Calculated properties

* La$_{4}$MgSi$_{3}$O$_{13}$ [P6$_{3}$]: r²SCAN distance to the convex hull 0.0 meV per atom, cohesive energy per atom 6.75 eV per atom, D$_{calc}$ 5.23 g/cm³
* AuICl6 [P-1]: r2SCAN+rVV10 distance to the convex hull 44 meV per atom, cohesive energy per atom 2.00 eV per atom, D$_{calc}$ 4.03 g/cm³, DFT+SOC formation energy -0.371 eV per atom